compound	symmetry	functional	remark	result	expt.
Sc$_{4}$Hf$_{6}$Co$_{2}$Ni$_{7}$	P$\bar{1}$	r²SCAN	-	maximum on-site magnetic moment 1.26 μB; magnetic polarization J 0.06 T; abs(P(E$_{F}$)) 12 %; magnetic energy difference ΔE = E$_{other}$ − E$_{FM}$ (lowest-energy other order) 11 meV per magnetic atom	-
YUB8	Cmmm	GGA-PBE	-	maximum on-site magnetic moment 1.24 μB; magnetic polarization J 0.00 T; abs(P(E$_{F}$)) 0.0 %; magnetic energy difference ΔE = E$_{other}$ − E$_{FM}$ (lowest-energy other order) -6 meV per magnetic atom	-
NaPtCrO4	P21/m	r2SCAN+U	-	maximum on-site magnetic moment 2.44 μB; magnetic polarization J 0.00 T; magnetic energy difference ΔE = E$_{other}$ − E$_{FM}$ (lowest-energy other order) -4 meV per magnetic atom	-
La$_{2}$CoIrO$_{6}$	P2$_{1}$/c	r2SCAN+U	-	maximum on-site magnetic moment 2.60 μB; magnetic polarization J 0.37 T; magnetic energy difference ΔE = E$_{other}$ − E$_{FM}$ (lowest-energy other order) 4 meV per magnetic atom	-
BaVO$_{3}$	Cmc2$_{1}$	r2SCAN+U	the magnetic order is undecided	maximum on-site magnetic moment 0.73 μB; magnetic polarization J 0.13 T; magnetic energy difference ΔE = E$_{other}$ − E$_{FM}$ (lowest-energy other order) 0.0 meV per magnetic atom	-
Rb$_{2}$KCrO$_{4}$	P2$_{1}$	r2SCAN+U	the magnetic order is undecided	maximum on-site magnetic moment 0.77 μB; magnetic polarization J 0.08 T; magnetic energy difference ΔE = E$_{other}$ − E$_{FM}$ (lowest-energy other order) 0.0 meV per magnetic atom	-
NaV$_{2}$O$_{4}$	C2/m	GGA-PBE	-	maximum on-site magnetic moment 1.03 μB; magnetic polarization J 0.00 T; abs(P(E$_{F}$)) 0.0 %; magnetic energy difference ΔE = E$_{other}$ − E$_{FM}$ (lowest-energy other order) -2 meV per magnetic atom	-
Ba$_{2}$CoFeO$_{6}$	C2/m	r2SCAN+U	-	maximum on-site magnetic moment 3.90 μB; magnetic polarization J 0.43 T	-
PbBi$_{2}$CuO$_{5}$	P$\bar{4}$	r2SCAN+rVV10	the magnetic order is undecided	maximum on-site magnetic moment 0.60 μB; magnetic polarization J 0.00 T; abs(P(E$_{F}$)) 61 %; magnetic energy difference ΔE = E$_{other}$ − E$_{FM}$ (lowest-energy other order) -1.4 meV per magnetic atom	-
MoP$_{2}$O$_{7}$	C2	r²SCAN	-	maximum on-site magnetic moment 1.08 μB; magnetic polarization J 0.00 T; magnetic energy difference ΔE = E$_{other}$ − E$_{FM}$ (lowest-energy other order) -1 meV per magnetic atom	-
FeNbO4	I-4m2	r2SCAN+rVV10	-	maximum on-site magnetic moment 3.81 μB; magnetic polarization J 0.00 T; magnetic energy difference ΔE = E$_{other}$ − E$_{FM}$ (lowest-energy other order) -267 meV per magnetic atom	-
AgBa2O3	Immm	r²SCAN	-	maximum on-site magnetic moment 0.13 μB; magnetic polarization J 0.00 T; magnetic energy difference ΔE = E$_{other}$ − E$_{FM}$ (lowest-energy other order) -8 meV per magnetic atom	-
Co3Sn2Ge	P6/mmm	r²SCAN	-	maximum on-site magnetic moment 1.15 μB; magnetic polarization J 0.00 T; abs(P(E$_{F}$)) 0.0 %; magnetic energy difference ΔE = E$_{other}$ − E$_{FM}$ (lowest-energy other order) -63.1 meV per magnetic atom	-
CrF2	P-1	r²SCAN	-	maximum on-site magnetic moment 2.81 μB; magnetic polarization J 0.00 T; magnetic energy difference ΔE = E$_{other}$ − E$_{FM}$ (lowest-energy other order) -225 meV per magnetic atom	CrF2 (distorted rutile, P21/c): ordered moment 4 μB (for Cr)
Sc2Co3Al	R32	r²SCAN	-	maximum on-site magnetic moment 1.68 μB; magnetic polarization J 0.45 T; abs(P(E$_{F}$)) 13 %; magnetic energy difference ΔE = E$_{other}$ − E$_{FM}$ (lowest-energy other order) 50 meV per magnetic atom	-
RbV$_{3}$O$_{6}$	C2/m	r2SCAN+U	the magnetic order is undecided	maximum on-site magnetic moment 1.39 μB; magnetic polarization J 0.31 T; magnetic energy difference ΔE = E$_{other}$ − E$_{FM}$ (lowest-energy other order) 0.0 meV per magnetic atom	-